Calculated properties

[PET-OMat-S+D3(BJ) (machine-learned potential)] Na₂LiTaS₄ (P-42m), uniaxially strained by -2% along [100]: frequency of the lowest Γ-point optical mode (negative values denote imaginary frequencies) = 12.12 cm-1